| Crystal | Symmetry | Method | Result |
|---|---|---|---|
| monoclinic K$_3$Sc$_2$InO$_6$ | C2/m, No. 12 | r²SCAN shifted to the HSE06 gap | refractive index at 589 nm (perpendicular to the ab plane) 1.84; refractive index at 589 nm (along b) 1.93; refractive index at 589 nm (along a) 1.93 |
| monoclinic C$_8$H$_6$Br$_2$Cu$_2$N$_4$ | P2$_1$/c, No. 14 | r²SCAN+rVV10 shifted to the HSE06 gap | refractive index at 589 nm (at 45° from c) 1.92; refractive index at 589 nm (along b) 2.94; refractive index at 589 nm (at 21° from a) 3.25 |
| Mn2Ti3Sn(PO4)6 | R3 | r²SCAN+U shifted to the HSE06 gap | refractive index at 589 nm (across c) 1.75; refractive index at 589 nm (along c) 1.56 |
| Cs2NbCl5F | I4mm | r²SCAN+rVV10 shifted to the HSE06 gap | refractive index at 589 nm (across c) 1.80; refractive index at 589 nm (along c) 1.77 |
| trigonal GdYCBr$_2$ | P3m1, No. 156 | r²SCAN+rVV10 shifted to the HSE06 gap | refractive index at 589 nm (across c) 2.49; refractive index at 589 nm (along c) 2.66 |
| monoclinic Ca$_2$FeNb$_2$O$_8$ | C2/c, No. 15 | r²SCAN+U shifted to the HSE06 gap | refractive index at 589 nm (at 16° from a) 2.17; refractive index at 589 nm (along b) 2.20; refractive index at 589 nm (at 18° from c) 2.23 |
| alpha-Na2S2 | P-62m | r²SCAN shifted to the HSE06 gap | refractive index at 589 nm (across c) 1.79; refractive index at 589 nm (along c) 2.26 |
| monoclinic barium orthotellurate | P2$_1$/c, No. 14 | r²SCAN shifted to the HSE06 gap | refractive index at 589 nm (nearly perpendicular to the ab plane) 1.90; refractive index at 589 nm (along b) 1.91; refractive index at 589 nm (at 9° from a) 1.91 |
| monoclinic Ga(NH$_3$)$_2$Cl$_3$ | C2/m, No. 12 | r²SCAN+rVV10 shifted to the HSE06 gap | refractive index at 589 nm (at 8° from c) 1.68; refractive index at 589 nm (nearly perpendicular to the bc plane) 1.78; refractive index at 589 nm (along b) 1.78 |
| monoclinic Li$_2$PuSbS$_4$ | P2/m, No. 10 | r²SCAN shifted to the HSE06 gap | refractive index at 589 nm (perpendicular to the bc plane) 2.83; refractive index at 589 nm (at 7° from c) 3.10; refractive index at 589 nm (nearly perpendicular to the ac plane) 3.13 |
| RuGd₆Cl₁₀ | P1̄ | r²SCAN+rVV10 shifted to the HSE06 gap | refractive index at 589 nm (at 9° from a) 1.48; refractive index at 589 nm (at 23° from b) 2.32; refractive index at 589 nm (nearly perpendicular to the ab plane) 2.52 |
| monoclinic YBiBr$_6$ | C2, No. 5 | r²SCAN shifted to the HSE06 gap + SOC | refractive index at 589 nm (perpendicular to the ab plane) 2.19; refractive index at 589 nm (along a) 2.27; refractive index at 589 nm (along b) 2.27 |
| monoclinic RbTlZnBr$_4$ | P2$_1$/m, No. 11 | r²SCAN+rVV10 shifted to the HSE06 gap | refractive index at 589 nm (along b) 1.92; refractive index at 589 nm (nearly perpendicular to the bc plane) 1.93; refractive index at 589 nm (at 7° from c) 1.97 |
| orthorhombic YCuHfS$_4$ | Imma, No. 74 | r²SCAN shifted to the HSE06 gap | refractive index at 589 nm (along a) 3.11; refractive index at 589 nm (along b) 3.16; refractive index at 589 nm (along c) 3.14 |
| orthorhombic AuSbO$_4$ | Cmmm, No. 65 | r²SCAN+rVV10 shifted to the HSE06 gap | refractive index at 589 nm (along a) 2.27; refractive index at 589 nm (along b) 1.93; refractive index at 589 nm (along c) 2.42 |
| tetragonal Mg$_{30}$ZnVO$_{32}$ | P4/mmm, No. 123 | r²SCAN+U shifted to the HSE06 gap | refractive index at 589 nm (across c) 1.73; refractive index at 589 nm (along c) 1.74 |